Calculated properties

crystal & symmetry & case & method & remark & result \\
\hline
Mg$_2$ZnAl$_9$ & P4/mmm & - & r2SCAN & - & unscreened plasma energy of free electrons 9.50 eV; least unscreened plasma energy over polarisations 9.01 eV; lowest plasmon 15.04 eV; plasmonic quality −ε1/ε2 at 633 nm 1.2; sunlight absorbed by an opaque piece 12 %; daylight through a 10 nm film 8 % \\
MnTeSe4 & P2/m & - & r²SCAN+rVV10 & - & sizes of spin moments (with spin-orbit coupling, Mn) 3.44 μB; net spin moment (with spin-orbit coupling) 3.04 μB per formula unit \\
Ba$_2$Cu$_2$Cd$_2$S$_5$ & C2/m & - & MACE-MPA-0 (machine-learned potential) & - & energy of formation -1.03 eV/atom \\
C$_{15}$H$_{12}$Br$_2$O & Cc & - & r²SCAN+rVV10 & - & field gradient Vzz (O) -17.3 ×10²¹ V/m²; field gradient's asymmetry (O) 0.22; quadrupole coupling size (O) 10.7 MHz; highest NQR line (O) 3.18 MHz \\
Mo$_2$RhAl$_9$ & P312 & - & vdW-DF-C09 & doubtful: it includes the strain energy of another functional's geometry & energy of formation -0.27 eV/atom \\
Sr$_3$Te$_2$S & I4/mmm & - & r²SCAN+rVV10 & - & hole mass (in the ab plane) 0.44 m_e; hole mass (along c) 1.8 m_e \\
Pd$_3$Au$_2$In$_2$ & C2/m & constrained to the Pd$_3$Cu$_2$In$_2$ lattice & PBEsol & - & density of states within about 0.2 eV of the Fermi level 0.317 states/eV per atom \\
Sr$_2$In$_3$Sn$_2$ & C2/m & - & r2SCAN & - & volume 30.0 Å³/atom \\